r2SCAN+rVV10 run on cubic Rh2NbIn (Fm-3m, no. 225) finished: cell volume V = 257.6 Å³, number of atoms in the cell = 16
r2SCAN meta-GGA run on tetragonal IrCu2Al7 (P4/mnc, no. 128) finished: cell volume V (40 atoms) = 602.4 Å³